DFT results

- LuCo$_4$Ge$_2$ (#136): PBE net magnetic moment 0.41 μB/formula unit
- HfTi$_3$O$_8$ (#13): r2SCAN+U magnetic moment per formula unit 0.00 μB
- CrTiO4 (Cmmm): r2SCAN+U net magnetisation 2.00 μB per formula unit
- Mg$_2$PdPt (#139): PBEsol net moment per formula unit 0.00 μB
- CsNaSn (P-3m1): rev-vdW-DF2 net magnetic moment 0.00 μB/formula unit
- GaVO$_4$ (gallium vanadate) (#152): HSE06 magnetic moment per formula unit 0.00 μB
- TiSb$_2$ (titanium diantimonide) (#12): r2SCAN+rVV10 (remark: the magnetic order is undecided) magnetic moment 0.1 μB per formula unit
- K$_4$Mg$_3$NiF$_{12}$ (#229): r2SCAN (remark: another spin order may be lower) net magnetic moment 2.0 μB per formula unit
- Ca$_3$InO (#221): r2SCAN total magnetic moment 0.31 μB per formula unit
- Sr2CoPtO6 (P-1): r2SCAN+U total spin moment 5.0 μB per formula unit
- AgZrO3 (P-1): r2SCAN (remark: the magnetic order is undecided) total spin moment per formula unit 0.00 μB
- ZrGa$_3$ (#194): r2SCAN magnetic moment 0.00 μB/formula unit